Calculated properties

We ran PBEsol on Sc3BiO6 (scandium bismuth oxide) (space group R3) and found that its cell volume (hexagonal axes) is 375.9 Å³, its number of atoms in the cell is 30 and its volume per atom is 12.53 Å³. We ran r2SCANh on monoclinic B2S3 and found that its cell volume V is 850.8 Å³ and its number of atoms in the cell is 40. We ran PET-MAD-S 1.6 (machine-learned potential) on zinc-blende BP (space group F-43m) and found that its unit cell volume (Z = 4) is 93.56 Å³ and its volume per atom is 11.70 Å³. When the La-Al compound La3Al (space group Pm-3m) is calculated with r²SCAN, the cell volume (Z = 1) is 123.8 Å³. When Co2OF3 (space group Cmcm) is calculated with r2SCAN+U, the volume of the conventional unit cell (Z = 8) is 531.8 Å³ and the volume per atom is 11.08 Å³. We ran r²SCAN on Pb5SnSe6 (lead tin selenide) (space group C2/m) and found that its conventional cell volume (24 atoms) is 699.8 Å³ and its volume per atom is 29.16 Å³. When cubic double perovskite Ba2CdOsO6 is calculated with PBEsol, the unit cell volume (40 atoms) is 567.7 Å³. We ran OFR2 on Mn3Si (manganese silicide) (space group Pm-3n) and found that its volume of the conventional unit cell (8 atoms) is 87.20 Å³ and its volume per atom is 10.90 Å³. We ran PET-OMAD-S (machine-learned potential) on In5AlP3As3 (space group P3m1) and found that its unit-cell volume is 310.8 Å³ and its number of formula units Z is 1. We ran SevenNet-0 (machine-learned potential) on NbRu2Ni (space group P4/mmm) and found that its conventional cell volume (4 atoms) is 56.57 Å³ and its volume per atom is 14.14 Å³. We ran PBEsol on CaAg2CrO5 (calcium silver chromium oxide) (space group I4/mcm) and found that its volume of the unit cell is 492.8 Å³, its number of formula units Z is 4 and its volume per atom is 13.69 Å³. We ran MACE-MPA-0 (machine-learned potential) on PtSiGe (space group P4/nmm) and found that its cell volume V is 105.3 Å³, its number of formula units Z is 2 and its volume per atom is 17.54 Å³. When HfZr2Pd4As4 (hafnium zirconium palladium arsenide) (space group Pm) is calculated with PET-MAD-S 1.6 (machine-learned potential), the cell volume V (11 atoms) is 200.1 Å³ and the volume per atom is 18.19 Å³. We ran r²SCAN on MgTaN2 (magnesium tantalum nitride) (space group I4_1/amd) and found that its unit cell volume (16 atoms) is 162.6 Å³. We ran MACE-MPA-0 (machine-learned potential) on the Rh-Pt compound RhPt3 (space group I4/mmm) and found that its cell volume (Z = 2) is 122.3 Å³. When the Ba-Cd-Bi compound Ba2CdBi2 (space group Cmc2_1) is calculated with LDA, the volume of the unit cell (20 atoms) is 742.2 Å³. When the Mg-Zn-In compound Mg4ZnIn3 (space group P4/mmm) is calculated with r²SCAN, the unit cell volume is 171.2 Å³, the number of atoms in the cell is 8 and the volume per atom is 21.40 Å³. When PrRuTcO6 (praseodymium ruthenium technetium oxide) (space group P312) is calculated with r²SCAN, the volume of the conventional unit cell (9 atoms) is 120.1 Å³ and the volume per atom is 13.35 Å³. We ran r2SCAN+SOC on A15 Nb3Sn and found that its cell volume (8 atoms) is 149.3 Å³. When Ni2Ge (nickel germanide) (space group P4/nmm) is calculated with PBEsol, the volume of the conventional unit cell is 71.90 Å³, the number of formula units Z is 2 and the volume per atom is 11.98 Å³. We ran LDA on Cs2BiOF5 (space group I4mm) and found that its cell volume V (18 atoms) is 369.1 Å³. When Gd2BiI2 (gadolinium bismuth iodide) (space group P-3m1) is calculated with r2SCAN+rVV10, the conventional cell volume (Z = 1) is 180.0 Å³. When CsScHf3Zr8N16 (space group R3m) is calculated with r²SCAN, the conventional cell volume (hexagonal axes, Z = 3) is 1441 Å³ and the volume per atom is 16.56 Å³. We ran r2SCAN+rVV10 on Cu2FeBr4 (copper iron bromide) (space group I-42m) and found that its cell volume is 345.7 Å³, its number of atoms in the cell is 14 and its volume per atom is 24.69 Å³. When In3Na5O4 (indium sodium oxide) (space group I4/mmm) is calculated with PBE, the unit cell volume (Z = 2) is 425.0 Å³. We ran r²SCAN on GaBPAs (space group Pmm2) and found that its unit cell volume (4 atoms) is 67.04 Å³. When Ba6Pd2N (barium palladium nitride) (space group P2_1/c) is calculated with r²SCAN, the cell volume V is 679.1 Å³, the number of formula units Z is 2 and the volume per atom is 37.73 Å³. When Al2Si (aluminum silicide) (space group P4/nmm) is calculated with LAK, the cell volume V (6 atoms) is 95.40 Å³. We ran rVV10 on Au3Ga3SSe5 (space group Cm) and found that its cell volume is 616.0 Å³, its number of atoms in the cell is 24 and its volume per atom is 25.67 Å³. When AlIn5PAs5 (space group Pm) is calculated with PBEsol, the cell volume V is 320.8 Å³, the number of atoms in the cell is 12 and the volume per atom is 26.73 Å³. When WMo2C3 (space group Cm) is calculated with PBEsol, the unit-cell volume is 122.3 Å³, the number of formula units Z is 2 and the volume per atom is 10.19 Å³. When Na5Ni3F18 (sodium nickel fluoride) (space group C2) is calculated with r2SCAN+U, the unit-cell volume is 685.4 Å³, the number of atoms in the cell is 52 and the volume per atom is 13.18 Å³.